Calculated properties

LuNb₆Cl₁₈ (011̄2) (R3̄), 2 Cl termination above Cl | r²SCAN+rVV10 | outer atoms move out from slab middle (Cl) 0.04 Å
Pd₂In₃ (011̄1) (P3̄m1), In termination above Pd | DFT (r2SCAN) | outer atoms move out from slab middle (In) -0.22 Å
BaPdPtSn₂ (100) (P4/nmm), BaPdPtSn₂ termination above BaPdPtSn₂ | DFT (r2SCAN) | outer atoms move out from slab middle (Ba) 0.02 Å | outer atoms move out from slab middle (Pd) -0.30 Å | outer atoms move out from slab middle (Pt) -0.19 Å
C₆H₈KN₅O₂ (101̄) (C2/c), half a plane of K termination above 2 H | r²SCAN+rVV10 | outer atoms move out from slab middle (K) -0.01 Å
(NH4)2PaF7 (P21/c), (100) surface, ending in H over half a plane of H2F2 and N | r²SCAN+rVV10 | outer atoms move out from slab middle (H) -0.18 Å
MnGaSn (001) (I4/mmm), Sn termination above Ga | DFT (r2SCAN) | outer atoms move out from slab middle (Sn) 0.22 Å
BiRhGeO₆ (101̄0) (P3̄1c), half a plane of Bi₂O₄ termination above RhGe | DFT (r2SCAN) | outer atoms move out from slab middle (Bi) -0.11 Å
VNiGe (001) (Pnma), V termination above Ge | DFT (r2SCAN) | outer atoms move out from slab middle (V) -0.23 Å
Al₆Ge₅ (0001) (R3̄c), Ge termination above 3 Al | DFT (r2SCAN) | outer atoms move out from slab middle (Ge) 0.65 Å
RbV₃O₈ (010) (P2₁/m), O (out of VO) termination above V (out of VO), O, O, RbVO₂, O, O and VO | DFT (r2SCAN) | outer atoms move out from slab middle (O) -0.20 Å
SrTi(PO₄)₂ (101) (C2/m), 2 O termination above 2 O and P | DFT (r2SCAN) | outer atoms move out from slab middle (O) -0.21 Å
PuOsB4 (Cmmm), (221) surface, ending in 2 B over B | DFT (r2SCAN) | outer atoms move out from slab middle (B) -0.17 Å
CdIn₄Sb₄Se (112̄0) (R3m), CdIn₄Sb₄Se termination above CdIn₄Sb₄Se | r²SCAN+rVV10 | outer atoms move out from slab middle (Cd) -0.74 Å | outer atoms move out from slab middle (In) -0.50 Å | outer atoms move out from slab middle (Sb) 0.35 Å | outer atoms move out from slab middle (Se) -0.19 Å
LiScSi₂O₆ clinopyroxene (100) (C2/c), half a plane of O termination above O, Si, half a plane of O and LiSc | DFT (r2SCAN) | outer atoms move out from slab middle (O) -1.75 Å
strontium thioaluminate (023) (Cccm), AlS termination above S | DFT (r2SCAN) | outer atoms move out from slab middle (Al) -1.13 Å | outer atoms move out from slab middle (S) 0.05 Å
MgIrPdSn (100) (F4̄3m), half a plane of MgSn termination above IrPd | DFT (r2SCAN) | outer atoms move out from slab middle (Mg) -0.15 Å | outer atoms move out from slab middle (Sn) -0.14 Å
MgZnO2 (R-3m), (11-20) surface, ending in MgZnO2 over MgZnO2 | DFT (r2SCAN) | outer atoms move out from slab middle (Mg) -0.11 Å | outer atoms move out from slab middle (Zn) -0.15 Å | outer atoms move out from slab middle (O) -0.05 Å
C15 EuPt₂ (110), half a plane of Pt termination above EuPt | DFT (r2SCAN) | outer atoms move out from slab middle (Pt) -0.25 Å
TlScMo₂O₈ (101̄2) (P3̄m1), O termination above O | DFT (r2SCAN) | outer atoms move out from slab middle (O) -0.20 Å
Th₃In₅ (111) (Cmcm), In termination above In and Th | DFT (r2SCAN) | outer atoms move out from slab middle (In) 0.00 Å
Ir₄ZnB₃ (010) (Pmmm), half a plane of Ir₂B termination above Ir₂ZnB₂ | DFT (r2SCAN) | outer atoms move out from slab middle (Ir) -0.24 Å | outer atoms move out from slab middle (B) -0.72 Å
Ag₇PS₆ (110) (P2₁3), AgS₂ termination above 2 Ag | DFT (r2SCAN) | outer atoms move out from slab middle (Ag) -0.69 Å
WMo₃ (201̄) (C2/m), Mo termination above Mo, W, Mo, Mo, Mo, Mo, W and W | DFT (r2SCAN) | outer atoms move out from slab middle (Mo) -0.19 Å
Ba₃ZnRu₂O₉ (101̄0) (P6₃/mmc), half a plane of Ba₂Zn₂ termination above O | DFT (r2SCAN) | outer atoms move out from slab middle (Ba) -0.15 Å | outer atoms move out from slab middle (Zn) -0.62 Å
Nb₄CrSi₃ (100) (I4/mcm), Nb termination above Si | DFT (r2SCAN) | outer atoms move out from slab middle (Nb) -0.11 Å
Ba₂Nb₆O₁₅(TeO₃)₂ (201̄) (C2/m), half a plane of O termination above 3 O | DFT (r2SCAN) | outer atoms move out from slab middle (O) -0.10 Å
LuNiO3 (P21/c), (010) surface, ending in 2 O over Lu | DFT (r2SCAN) | outer atoms move out from slab middle (O) -0.17 Å
MgCl₂·H₂O (102) (Pnma), half a plane of Cl termination above Cl | r²SCAN+rVV10 | outer atoms move out from slab middle (Cl) 0.00 Å
ScMgAu₂Si₂ (0001) (P6̄m2), half a plane of Mg termination above Au | DFT (r2SCAN) | outer atoms move out from slab middle (Mg) -0.38 Å
In7Cr9S24 (Cm), (010) surface, ending in In over 2 S, InCr2S4, 2 S, Cr and CrS | DFT (r2SCAN) | outer atoms move out from slab middle (In) 0.03 Å
Sr₂LuIrO₆ (010) (P2₁/c), O termination above O and Sr | DFT (r2SCAN) | outer atoms move out from slab middle (O) -0.35 Å
CuAl₃P₂Se₂ (114) (P4̄m2), CuAl₃P₂Se₂ termination above CuAl₃P₂Se₂ | DFT (r2SCAN) | outer atoms move out from slab middle (P) 0.13 Å | outer atoms move out from slab middle (Cu) -0.56 Å